First-principles data

With HSE06 hybrid DFT, we obtain for Sc2SbAsO6 [R3m] (-0.8% biaxial strain in the (10-10) plane) a lowest optical phonon at the zone centre (negative if imaginary) of 73.61 cm⁻¹.

With r2SCAN+SOC, we obtain for Ti2Ni9Zn [P4/mmm] a spin magnetisation of 0.12 T.

Calculations on CuPtO2 [Pmna] (temperature: 300, mass of: Pt, mass: 106.4) with Boltzmann equation in r2SCAN+U, with Pt's mass set to 106.4 (remark: without scattering by spins) yield a mean lattice thermal conductivity at 300 K by the Boltzmann equation in r2SCAN+U, with one element's mass changed of 49.56 W/(m K), a lattice thermal conductivity in its best direction at 300 K by the Boltzmann equation in r2SCAN+U, with one element's mass changed of 52.23 W/(m K), a lattice thermal conductivity in its worst direction at 300 K by the Boltzmann equation in r2SCAN+U, with one element's mass changed of 44.34 W/(m K), a ratio of the best direction's lattice thermal conductivity to the worst's at 300 K by the Boltzmann equation in r2SCAN+U, with one element's mass changed of 1.18, a mean lattice thermal conductivity with one isotope of each element at 300 K by the Boltzmann equation in r2SCAN+U, with one element's mass changed of 50.63 W/(m K) and a lattice thermal conductivity along a at 300 K by the Boltzmann equation in r2SCAN+U, with one element's mass changed of 52.11 W/(m K).

Calculations on AgCuBrCl2 [P-1] with r2SCAN+rVV10 yield an electron density of states mass of 14 m_e, an effective density of conduction states at 300 K of 1.3e+21 per cm³, a distance to the next conduction band of its spin of 0.04 eV, a hole mass of 5.3 m_e, a hole density of states mass of 9.4 m_e and an effective density of valence states at 300 K of 7.2e+20 per cm³.

With r2SCAN meta-GGA, we obtain for Zn3Ga3Al [P63/m] a resistivity times mean free path along worst axis of 7.40 ×10⁻¹⁶ Ω m².

With r2SCAN+rVV10 shifted to the HSE06 gap, we obtain for CdI2 [R-3m] a refractive index at long wavelengths of 2.23, an electronic permittivity of 4.99, a refractive index at 589 nm of 2.34, a birefringence at long wavelengths of 0.028, a birefringence at 589 nm of 0.029 and a Abbe number of 15. Measurements on CdI2 (phase not stated) find a refractive index of 2.7 (at 600 nm), an electronic permittivity of 4.6 (in the basal plane, infrared reflectivity) and a size of the birefringence of 0.3 (single crystal, at 400 nm, approximate, uniaxial negative, near absorption threshold).

Calculations on Cr2GeO5 [P-1] with r2SCAN meta-GGA yield a largest atomic moment of 2.39 μB, a magnetisation of 0.00 T and a lead of parallel spins over the best other order of -39.5 meV per magnetic atom.

Calculations on CaCu2P2 [I4/mmm] with r2SCAN meta-GGA yield a states at the Fermi level of 0.24 per eV per atom.